DFT results

According to r2SCAN, NaSe8Ti5 (space group C2/m, monoclinic) has an electric field gradient (EFG) Vzz at sodium nuclei of -0.37 ×10²¹ V/m², an EFG asymmetry parameter η at the Na site of 0.62, an abs(CQ) for Na of 0.937 MHz and a highest-frequency Na NQR line of 0.498 MHz.
At the r2SCAN level, GaMg5Zn4 (space group P4/mmm, tetragonal) shows an electric field gradient (EFG) Vzz at gallium nuclei of -1.17 ×10²¹ V/m², an EFG asymmetry parameter η at the Ga site of 0.00, an abs(CQ) for Ga of 4.84 MHz and a highest-frequency Ga NQR line of 2.42 MHz.
At the r2SCAN level, FeTaTi4 (space group C2/m, monoclinic) shows an electric field gradient (EFG) Vzz at tantalum nuclei of -8.73 ×10²¹ V/m², an EFG asymmetry parameter η at the Ta site of 0.22, an abs(CQ) for Ta of 669 MHz, a highest-frequency Ta NQR line of 143 MHz, an electric field gradient (EFG) Vzz at iron nuclei of 2.51 ×10²¹ V/m² and an EFG asymmetry parameter η at the Fe site of 0.06.
According to r2SCAN, Hf3GeCN (space group P-3m1) has an electric field gradient (EFG) Vzz at nitrogen nuclei of -0.41 ×10²¹ V/m², an EFG asymmetry parameter η at the N site of 0.00, an abs(CQ) for N of 0.203 MHz and a highest-frequency N NQR line of 0.152 MHz.
At the r2SCAN level, AuGeZr (space group Pnma, orthorhombic) shows an electric field gradient (EFG) Vzz at zirconium nuclei of -3.97 ×10²¹ V/m², an EFG asymmetry parameter η at the Zr site of 0.36, an abs(CQ) for Zr of 16.9 MHz, a highest-frequency Zr NQR line of 4.94 MHz, an electric field gradient (EFG) Vzz at germanium nuclei of 7.93 ×10²¹ V/m² and an EFG asymmetry parameter η at the Ge site of 0.41.
At the r2SCAN+rVV10 level, AgCl6Cs2Ru (space group Fm-3m, cubic) shows an electric field gradient (EFG) Vzz at ruthenium nuclei of 17.6 ×10²¹ V/m², an EFG asymmetry parameter η at the Ru site of 0.00, an abs(CQ) for Ru of 195 MHz, a highest-frequency Ru NQR line of 58.6 MHz, an electric field gradient (EFG) Vzz at chlorine nuclei of 18.4 ×10²¹ V/m² and an EFG asymmetry parameter η at the Cl site of 0.14.
At the r2SCAN level, ordered CuGa0.5Al0.5S2 (space group I-4, tetragonal) shows an electric field gradient (EFG) Vzz at gallium nuclei of -0.61 ×10²¹ V/m², an EFG asymmetry parameter η at the Ga site of 0.00, an abs(CQ) for Ga of 2.52 MHz, a highest-frequency Ga NQR line of 1.26 MHz, an electric field gradient (EFG) Vzz at aluminum nuclei of -0.165 ×10²¹ V/m² and an EFG asymmetry parameter η at the Al site of 0.00.
According to r2SCAN+U, CaAg2CuF6 (space group P21/c) has an electric field gradient (EFG) Vzz at copper nuclei of -26.0 ×10²¹ V/m², an EFG asymmetry parameter η at the Cu site of 0.03, an abs(CQ) for Cu of 139 MHz and a highest-frequency Cu NQR line of 69.3 MHz.